Within SCAN+rVV10, Th2N2ClF in R3m, No. 160 (remark: doubtful: it includes the strain energy of another functional's geometry) is found to have an excess enthalpy over a mechanical mixture of R-3m ThNF and R-3m ThNCl of 19.07 meV per atom.